DFT results

Within GW (G0W0@HSE06), stannite Ag₂CdGeSe₄ [I4̄2m] is found to have a quasiparticle weight at valence top of 0.77 and a quasiparticle weight at conduction bottom of 0.79.
Within GW (G0W0@r2SCAN), Sr₂La₂MgTi₃O₁₂ [P1] is found to have a quasiparticle weight at valence top of 0.75, a quasiparticle weight at conduction bottom of 0.75 and a calculated band gap with spin-orbit coupling of 4.13 eV.
SnGe7Te8 [R3m] was studied in GW (G0W0@r2SCAN), where its quasiparticle weight at valence top equals 0.77, its quasiparticle weight at conduction bottom equals 0.76 and its calculated band gap with spin-orbit coupling equals 0.57 eV.